Computed values

Q: What does r2SCAN+rVV10 with HSE06 band edges give for trigonal Ta2C(01-11) deposited on cubic Mg3NF3(100) (remark: this method failed a lab check: a barrier's change between two metals on one substrate)?
A: The electron Schottky barrier is 2.30 eV and the hole Schottky barrier is 3.19 eV.

Task: estimate the r2SCAN meta-GGA result for TaPdPt3 (space group C2/c, No. 15).
Answer: real dielectric function ε1(633 nm) 6.2 and ε″(633 nm) 26

Task: estimate the r2SCAN+rVV10 result for Sr2BiGaS5 (space group Cmc21).
Answer: average electron effective mass 0.34 m_0

Task: estimate the r2SCAN meta-GGA result for Hf2ZrIr (space group Cmcm, No. 63).
Answer: principal component of the electric field gradient at the zirconium site 9.08 ×10²¹ V/m² and (Vxx − Vyy)/Vzz at the Zr site 0.75

Task: estimate the r2SCAN meta-GGA result for Y3Ru2Cu (space group P4/mmm, No. 123) (remark: metallic, and in good metals electrons carry most of the heat).
Answer: Wiedemann–Franz estimate of κe at room temperature 57 W/mK, K/G 2.31, compressional wave velocity 4.55 km/s, vt 2.38 km/s, vm 2.66 km/s, Debye temperature (ΘD) 292 K and lower limit of lattice thermal conductivity 0.70 W/mK

Q: What does r2SCAN+rVV10 give for La2InGe2 (space group P4/mbm, No. 127)?
A: The theoretical density is 6.83 g/cm³, the ΔE vs. competing phases is -44 meV atom⁻¹, the atomization energy per atom is 4.72 eV atom⁻¹ and the density of states at the Fermi level is 0.46 per eV per atom.

Task: estimate the r2SCAN+rVV10 with HSE06 band edges result for a Nd-for-Cd substitution in ordered Mg0.2Cd0.8Se (space group I-4, No. 82) (Δμ at the growth limit of lowest defect ΔHf).
Answer: defect formation energy ΔHD,q (q = +1, EF = EV) -0.30 eV and defect formation energy ΔHD,q (q = 0, EF = EV) 1.62 eV

Q: What does r2SCAN meta-GGA give for CaAgO2 (space group Cmme, No. 67)?
A: The theoretical density is 5.63 g/cm³.

Q: What does r2SCAN with HSE06 band edges give for antisite Mg on the Sr sublattice in Sr3Mg2Cu2As4 (space group P-3m1, No. 164) (Wyckoff position 2c at (0, 0, 0.27), growth conditions giving the defect its lowest formation energy)?
A: The E_form (EF at midgap) is 1.08 eV.

Q: What does r2SCAN+rVV10 shifted to the HSE06 gap give for Ba8AgBi5 (space group I-4, No. 82)?
A: The ordinary refractive index at 589 nm is 4.28 and the index of refraction along c at a wavelength of 589 nm is 4.07.

Task: estimate the r2SCAN with HSE06 band edges result for a Sc vacancy in Sc2Se2S (space group C2/m, No. 12) (Wyckoff 2d, x = 0, y = 0.5, z = 0.5) (remark: further charges may be stable).
Answer: E_ZPL (electron capture, initial charge +1) 0.97 eV and classical barrier for nonradiative electron capture in the +1 charge state 0.00 eV

Task: estimate the r2SCAN+rVV10 with HSE06 band edges result for an As-for-Se substitution in Rb3GePSe7 (space group P-1, No. 2) (crystallographic site 2i, (x, y, z) = (0.04, 0.93, 0.69)).
Answer: E_ZPL (electron capture, initial charge 0) 1.28 eV, structural relaxation energy after a defect of charge 0 captures an electron 0.37 eV, mean phonon energy Eph for capture of an electron by the 0 charge state 27 meV, lower bound on the HR factor for electron capture at charge 0 13.9, classical barrier for nonradiative electron capture in the 0 charge state 0.55 eV and free-to-bound emission peak (radiative electron capture, initial q = 0) 0.91 eV

Task: estimate the PET-OMat-S (machine-learned potential) result for ScIrCoGe (space group F-43m, No. 216) (at 5 GPa).
Answer: volume per atom 14.2 Å^3/atom

Task: estimate the r2SCAN meta-GGA result for cristobalite-type BAsO4.
Answer: ⟨q_Bader⟩(B) 2.45 e, ⟨q_Bader⟩(As) 2.92 e and ⟨q_Bader⟩(O) -1.34 e

Q: What does r2SCAN meta-GGA give for the (010) facet of Ba4ErRu3O12 (space group Cm, No. 8) (outermost layer half a plane of O, subsurface half a plane of O and Ba4ErRu3O4, from the bulk band edges) (remark: 4f levels left out)?
A: The surface ionization potential (IP) is 4.84 eV.

Task: estimate the r2SCAN+rVV10 with HSE06 band edges result for Cmcm Sr3Sn2O7(100) on C2/m Ga2O3(100).
Answer: VBO (Sr3Sn2O7 relative to Ga2O3) 0.627 eV and CBO (Sr3Sn2O7 relative to Ga2O3) 0.589 eV